Computed values

| Crystal | Space group | Functional | Remark | Result |
|---|---|---|---|---|
| CuBr | Fm-3m | r2SCAN meta-GGA | - | volume of the unit cell (8 atoms) 153.2 Å³ |
| hcp Ta | P6<sub>3</sub>/mmc, no. 194 | PET-OMat-S (machine-learned potential) | - | volume of the unit cell (2 atoms) 37.53 Å³ |
| TiRuCu<sub>4</sub> | F-43m, no. 216 | HSE06 hybrid DFT | - | volume of the unit cell 303.8 Å³; number of formula units Z 4 |
| As<sub>2</sub>GeO<sub>5</sub> | Cmc2<sub>1</sub>, no. 36 | r2SCAN meta-GGA | doubtful: two programs disagree under PBEsol | volume of the unit cell (32 atoms) 466.0 Å³ |
| Sn2TeMoS8 | P3m1 | rVV10 | - | volume of the unit cell 268.3 Å³; number of atoms in the cell 12; volume per atom 22.36 Å³ |
| AlCo<sub>6</sub>P<sub>4</sub> | P-6m2, no. 187 | GGA-PBEsol | - | volume of the unit cell (Z = 1) 119.8 Å³; volume per atom 10.89 Å³ |
| MgPb3Sn2Se6 | P3m1 | PET-OMAD-S (machine-learned potential) | - | volume of the unit cell (12 atoms) 316.1 Å³ |
| Ni3Al5 | C2/m | PET-OMat-S (machine-learned potential) | - | volume of the unit cell (Z = 2) 213.0 Å³ |
| Zr<sub>3</sub>PdSi<sub>3</sub> | C2/m, no. 12 | PET-OMat-S (machine-learned potential) | - | volume of the unit cell (28 atoms) 487.6 Å³ |
| Sr<sub>2</sub>PtAl | Amm2, no. 38 | GGA-PBEsol | - | volume of the unit cell (Z = 2) 231.1 Å³ |
| HfTe | I41md | r2SCAN meta-GGA | - | volume of the unit cell 188.0 Å³; number of formula units Z 4 |
| NbNiCu<sub>2</sub> | F-43m, no. 216 | PET-OMat-S (machine-learned potential) | - | volume of the unit cell (Z = 4) 211.3 Å³ |
| CaBe2Ge2-type ThNi<sub>2</sub>P<sub>2</sub> | - | r2SCAN meta-GGA | - | volume of the unit cell (Z = 2) 151.1 Å³ |
| ordered HfS0.5Se0.5Te | Pmm2, no. 25 | MACE-MPA-0 (machine-learned potential) | - | volume of the unit cell 353.0 Å³; number of atoms in the cell 12; volume per atom 29.42 Å³ |
| InGa<sub>2</sub>N<sub>3</sub> | R3, no. 146 | SevenNet-0 (machine-learned potential) | - | volume of the unit cell (hexagonal axes) 471.8 Å³; number of atoms in the cell 36 |
| GeP | P-3m1, no. 164 | rev-vdW-DF2 | - | volume of the unit cell 81.55 Å³; number of atoms in the cell 4 |